First-principles data

Crystal, Space group, Method, Remark, Magnetic moment per formula unit [μB]
orthorhombic LaThAl2, "Amm2, No. 38", r2SCAN meta-GGA, -, 1.2
orthorhombic Sc6Co2Au, "Immm, No. 71", r2SCAN meta-GGA, -, 0.00
tetragonal LaRhAs, "I4_1md, No. 109", r²SCAN+rVV10, -, 0.00
tetragonal ZrTi4Co, "P4/mmm, No. 123", r2SCAN meta-GGA, -, 0.38
monoclinic LiMoF4, "P2/c, No. 13", r²SCAN+U, -, 0.00
Mg3ZnGa8Sn4N16, I-4m2, r²SCANh, -, 0.00
delafossite CuCrO2, -, r²SCAN+U, -, 0.00
In5Os(BO3)6, P321, r2SCAN meta-GGA, -, 0.00
cubic K2BiRuO6, "Fm-3m, No. 225", r²SCAN-L, another spin order may be lower, 1.05
rhombohedral K4Ac3US8, "R-3m, No. 166", r²SCAN+rVV10, -, 0.00
rhombohedral RbPu3I8, "R-3m, No. 166", r²SCAN+rVV10, -, 17.00
BaCu2GeS4, P3121, r2SCAN meta-GGA, -, 0.00
Sc3MnZn2, P4/mmm, r2SCAN meta-GGA, -, 0.00
Co3Fe3O8, Cm, r2SCAN meta-GGA, -, 5.00
tetragonal MgMo2O4, "I-4m2, No. 119", r2SCAN meta-GGA, -, 0.00
cubic RbPdBr3, "Pm-3m, No. 221", r2SCAN meta-GGA, -, 0.00
CsNaMnO3, Cmcm, r2SCAN meta-GGA, -, 0.00
K3Ce3TiS8, R-3m, r²SCAN+rVV10, -, 3.0
monoclinic Ir2CoNi, "C2/m, No. 12", N12, -, 2.00
SrCuP, P63/mmc, HSE06 hybrid DFT, -, 0.00
RbPrSe4, P4/nbm, r²SCAN+rVV10, 4f moments left out, 0.00
cubic MoLi7, "Fm-3m, No. 225", WC, another spin order may be lower, 3.29
rhombohedral CaZrO3, "R3c, No. 161", DFT (PBEsol), -, 0.00
tetragonal Rb2HgO2, "I4/mmm, No. 139", HSE06 hybrid DFT, -, 0.00
Sc4Co2NiIr, R-3m, r2SCAN meta-GGA, -, 1.41
orthorhombic NiRh5Ir6, "Immm, No. 71", r2SCAN meta-GGA, -, 1.69
orthorhombic RbCu2FeS3, "Pmm2, No. 25", r²SCAN+rVV10, -, 0.00
trigonal ZnMnO2, "P3m1, No. 156", HSE06 hybrid DFT, -, 0.00
CoCr4Te8, P-3m1, r2SCAN meta-GGA, -, 11.65
defect chalcopyrite HgAl2S4, -, r²SCAN+rVV10, -, 0.00
monoclinic LiUNbO6, "P2_1/c, No. 14", r2SCAN meta-GGA, -, 0.00
MgV2O5, Cmcm, r²SCAN+U, -, 0.00